Simulation summary

- monoclinic Ga₂Cu₂SeS₃ in C2, no. 5, Mg_Cu center, in the growth that favours it most: r2SCAN with HSE06 band edges formation energy (charge +1, Fermi level at VBM) -0.33 eV, formation energy (charge 0, Fermi level at VBM) 1.58 eV, formation energy (charge -1, Fermi level at VBM) 3.81 eV
- orthorhombic SnGeB₆ in Imma, no. 74: MPB, on r2SCAN with the gap of HSE06 min. pitch of two adjacent waveguides operating at 1550 nm 921 nm
- ZrTa2Al in P4mm: r²SCAN Fermi-level density of states g(EF) in the presence of SOC 0.72 per eV per atom, spin-orbit-corrected cohesive energy E_coh 6.23 eV atom⁻¹
- monoclinic intermetallic Hf₄Rh₅Pt in C2/m, no. 12: r²SCAN real part of the relative permittivity at 633 nm 5.4, dielectric loss factor ε″ at 633 nm wavelength 22
- tetragonal InRbPo₂ in I4/mcm, no. 140: r2SCAN shifted to the HSE06 gap+SOC refractive index in the long-wavelength limit 3.00, high-frequency relative permittivity 9.01, n(589 nm) 3.24, birefringence in the long-wavelength limit 0.496, 589 nm birefringence 0.803, threshold energy for direct absorption of 1 per micrometer 1.35 eV
- hexagonal CaAs (calcium arsenide) in P-62m, no. 189, at 600 K: r2SCAN+rVV10 median mean free path (MFP) of heat-conducting phonons 20 nm, median phonon group velocity (heat-carrying modes) 2.8 km/s, median τ of heat-carrying phonons 5.8 ps
- tetragonal intermetallic La₂NiZn₃Ga₄ in P-4m2, no. 115: r²SCAN G-modulus 43.3 GPa, Young's modulus of elasticity 111 GPa, transverse contraction ratio 0.28, volumetric mass density 7.10 g/cm³, modulus of hydrostatic compression 85.6 GPa, universal anisotropy factor AU 0.17
- cubic calcium fluosilicate in Fm-3m, no. 225: r²SCAN convex hull distance ΔE_hull 0.0 meV atom⁻¹, cohesive energy (E_coh) 5.27 eV atom⁻¹, volumetric mass density 2.49 g/cm³; vs lab value: CaSiF6 (phase not stated): density 2.662 g/cm³ (290.7 K)
- rhombohedral CaRb₂P₂O₆ in R-3m, no. 166: r²SCAN dE_g/dP 50.4 meV/GPa, theoretical bandgap volume deformation potential αV -3.55 eV, theoretical dE_g^dir/d ln V -4.35 eV, modulus of hydrostatic compression 70.5 GPa
- cubic lanthanum hexaboride in Pm-3m, no. 221: revPBE+D3 a-axis length 4.115 Å; vs lab value: a = 4.157 Å (cubic)
- rhombohedral hexalithium uranate in R-3m, no. 166, conduction electrons: r2SCAN+SOC (remark: The undoped crystal's own electrons and holes change the coefficient by 10 μV/K or more up to 10¹⁸ per cm³ at 900 K, and the second set's often at heavier doping and lower temperature too. Those values hang on the gap, and on giving electrons and holes the same relaxation time. r2SCAN usually makes a gap too narrow. HSE06 gives these bands a gap of 3.70 eV; The electrons are so heavy that they may hop rather than move in bands, which the calculation assumes) 300 K Seebeck coefficient when doped to 1e+18 carriers per cubic centimeter -807 μV/K, 300 K Seebeck coefficient when doped to 1e+19 carriers per cubic centimeter -608 μV/K, 300 K Seebeck coefficient when doped to 1e+20 carriers per cubic centimeter -409 μV/K, 300 K Seebeck coefficient when doped to 1e+21 carriers per cubic centimeter -205 μV/K
- monoclinic Al₂Cu₂TeSe₃ in C2, no. 5: HSE06, of the electrons alone, at long wavelengths birefringence 0.009, optical refractive index 2.576